{"compound": "monoclinic Ag2TeS3", "space_group": "#9", "system": "temperature: 600, bands: hse06, doping: 19", "method": "Boltzmann transport at a constant relaxation time (r2SCAN's bands fitted to HSE06's, with spin-orbit coupling)", "Seebeck coefficient at 600 K and a hole concentration of 10¹⁹ cm⁻³ in the constant relaxation time approximation [uV/K]": 477, "hole inertial (conductivity) effective mass at 600 K for p = 10¹⁹ cm⁻³ [mₑ]": 1.56, "p-type complexity factor Nv*K* at 600 K and p = 10¹⁹ cm⁻³": 1.5, "(S²σ)_max for hole doping (CRTA, τ = 10 fs, T = 600 K) [μW/(cm K²)]": 20.9, "doping-optimized p-type power factor along the most favorable axis at 600 K for a 10 fs scattering time [μW/(cm K²)]": 35.9, "p-type power factor anisotropy at 600 K (best-axis peak over worst-axis value at the same doping)": 3.5}